Computed values

At the Boltzmann equation in PET-MAD, on a structure that the potential relaxed and DFT didn't level, CsLaS₆ (P4/nbm) (temperature: 300) shows an average κ_L at 300 K (MLIP, BTE) of 0.57 W/mK, a κ_L along the highest-κ_L direction (BTE, MLIP, 300 K) of 0.63 W/mK, a Boltzmann-transport lattice thermal conductivity κ_l along the poorest-conducting direction at 300 K from a machine-learned force field of 0.44 W/mK, a ratio of maximum to minimum directional lattice thermal conductivity at 300 K from the Boltzmann transport equation with a machine learning interatomic potential of 1.44, an average isotopically pure lattice thermal conductivity at 300 K (BTE, machine-learning potential) of 0.57 W/mK and an avg. phonon linewidth/frequency (300 K, BTE, ML potential) of 6.2 %.